Calculated properties

Q: What does r2SCAN+rVV10 give for C11H11ClN2O4 (space group P2_1)?
A: The unit cell volume (58 atoms) is 544.6 Å³.

Q: What does r2SCAN give for FePtRhGe (space group F-43m)?
A: The cell volume (Z = 4) is 225.4 Å³.

Task: estimate the PBEsol result for Ag2Al2SeS3 (space group C2).
Answer: volume of the conventional unit cell 343.3 Å³, number of formula units Z 2 and volume per atom 21.45 Å³

Q: What does MACE-MPA-0 (machine-learned potential) give for magnesium aluminate spinel (space group Fd-3m)?
A: The volume of the unit cell (56 atoms) is 543.1 Å³.

Q: What does PBEsol give for MoNiGe4 (space group R-3m)?
A: The cell volume V (hexagonal axes, 18 atoms) is 292.4 Å³ and the volume per atom is 16.24 Å³.

Q: What does MACE-MPA-0 (machine-learned potential) give for NbP (niobium phosphide) (space group Fm-3m)?
A: The volume of the conventional unit cell (Z = 4) is 121.5 Å³.

Task: estimate the r2SCAN+rVV10 result for NaTe3 (space group P-3c1).
Answer: unit cell volume (Z = 12) 1536 Å³ and volume per atom 31.99 Å³

Q: What does PBE0 give for Lu5Si3 (space group P63/mcm)?
A: The unit cell volume (16 atoms) is 361.4 Å³.

Task: estimate the r2SCAN result for Sr2RuFeO6 (space group Fm-3m).
Answer: unit cell volume 485.5 Å³ and number of formula units Z 4

Q: What does BEEF-vdW give for HoAu2 (space group I4/mmm)?
A: The unit cell volume (6 atoms) is 128.8 Å³.

Q: What does revTPSS give for Ag2BeSiSe4 (space group I-4)?
A: The unit-cell volume is 355.0 Å³ and the number of formula units Z is 2.

Task: estimate the PBEsol result for TaWGeSi3 (space group P4mm).
Answer: volume of the unit cell 85.43 Å³ and number of atoms in the cell 6

Task: estimate the r2SCAN result for Mn2Ni4PtPd (space group Pmmm).
Answer: volume of the conventional unit cell 100.2 Å³ and number of atoms in the cell 8

Q: What does PBE give for Li8CoO6 (space group P6_3cm)?
A: The cell volume V (30 atoms) is 284.2 Å³.

Task: estimate the r2SCAN+rVV10 result for TlCuZrSe3 (space group Cmcm).
Answer: cell volume (24 atoms) 562.6 Å³

Q: What does r2SCAN give for CaCu4SbAs (space group Cmmm)?
A: The unit cell volume (Z = 4) is 471.6 Å³ and the volume per atom is 16.84 Å³.